DFT results

crystal, space group, method, remark, result
Mg2Zn3O5, R-3m, rigid-ion Morse (force field), -, volume of the unit cell (hexagonal axes) 277.2 Å³; number of atoms in the cell 30
Ni5Sn, Cmmm, N12, doubtful, volume of the unit cell 140.9 Å³; number of atoms in the cell 12
rock-salt ZnS, Fm-3m, DFT-r2SCAN, -, volume of the unit cell (Z = 4) 129.7 Å³
AcInTe2, P21/m, DFT-r2SCAN, -, volume of the unit cell 274.5 Å³; number of formula units Z 2
Au6Cu5, Immm, EAM (force field), -, volume of the unit cell 328.8 Å³; number of formula units Z 2
Sc2ZrAl, I4/mmm, DFT-r2SCAN, -, volume of the unit cell (Z = 2) 171.4 Å³; volume per atom 21.42 Å³
Ba3SrPb2S8, C2, DFT-HSE06, -, volume of the unit cell 850.8 Å³; number of formula units Z 2
Pt4SeS3, I-42m, DFT-r2SCAN, -, volume of the unit cell 310.2 Å³; number of formula units Z 2
CaScCu2Ga2, P-3m1, vdW-DF3-opt2, -, volume of the unit cell (Z = 1) 108.2 Å³; volume per atom 18.03 Å³
TiNb3CN3, P3m1, DFT-r2SCAN, -, volume of the unit cell (Z = 1) 85.92 Å³
Ta4MoW5, P4/mmm, PET-OMAD-S (machine-learned potential), -, volume of the unit cell 163.2 Å³; number of atoms in the cell 10; volume per atom 16.32 Å³
Sr2Ca2AsBiO, I4mm, DFT-PBEsol, -, volume of the unit cell (Z = 2) 365.6 Å³
MgH2OCl2, Pnma, DFT-PBEsol, -, volume of the unit cell (24 atoms) 359.2 Å³
La3RuN5, P4/ncc, r2SCAN+rVV10, -, volume of the unit cell 555.8 Å³; number of atoms in the cell 36; volume per atom 15.44 Å³
Ba3FeNb2O9, P-3m1, DFT-PBEsol, -, volume of the unit cell 200.4 Å³; number of formula units Z 1
HgCdTe2, Ima2, MACE-MPA-0 (machine-learned potential), -, volume of the unit cell 1181 Å³; number of atoms in the cell 32
MgCdHg2Te4, Pmm2, PET-OMAD-S (machine-learned potential), -, volume of the unit cell 273.5 Å³; number of atoms in the cell 8; volume per atom 34.19 Å³
ReCrB2, Amm2, DFT-r2SCAN, -, volume of the unit cell 72.90 Å³; number of atoms in the cell 8
CaPd2O2(SeO4), P-1, DFT-r2SCAN, -, volume of the unit cell 278.2 Å³; number of atoms in the cell 20; volume per atom 13.91 Å³
Zr2TiN2, C2/m, r2SCAN+D3(BJ), -, volume of the unit cell (20 atoms) 266.5 Å³; volume per atom 13.32 Å³
Y6C2PS3, C2/m, r2SCAN+SOC, -, volume of the unit cell (24 atoms) 481.7 Å³
LaNb2C3, Immm, DFT-r2SCAN, -, volume of the unit cell 174.6 Å³; number of atoms in the cell 12
CaEu2AsCl3, P4/mmm, r2SCAN+rVV10, -, volume of the unit cell 201.2 Å³; number of formula units Z 1
Mg2YCo2, I4/mmm, DFT-r2SCAN, -, volume of the unit cell 191.9 Å³; number of formula units Z 2; volume per atom 19.19 Å³
MoOBr, F-43m, DFT-PBE, not the ground state, volume of the unit cell (48 atoms) 1084 Å³; volume per atom 22.57 Å³
LaGaN2, P3121, PET-OMAD-S (machine-learned potential), -, volume of the unit cell 180.5 Å³; number of formula units Z 3; volume per atom 15.04 Å³
Na2FBr, R-3m, DFT-PBEsol, -, volume of the unit cell (hexagonal axes) 225.7 Å³; number of atoms in the cell 12
NaGeO(OH)3, R-3, r2SCAN+rVV10, -, volume of the unit cell (hexagonal axes) 555.7 Å³; number of formula units Z 6
anatase TiO2, I41/amd, DFT-r2SCAN, -, volume of the unit cell 136.8 Å³; number of formula units Z 4
In3GaN4, P3m1, vdW-DF-cx, -, volume of the unit cell 119.1 Å³; number of atoms in the cell 8; volume per atom 14.89 Å³
Ba3SrGe2Te8, Pm, PET-OMat-S (machine-learned potential), -, volume of the unit cell (14 atoms) 543.4 Å³
NaOH, Pbcm, DFT-r2SCAN, -, volume of the unit cell (12 atoms) 113.6 Å³; volume per atom 9.470 Å³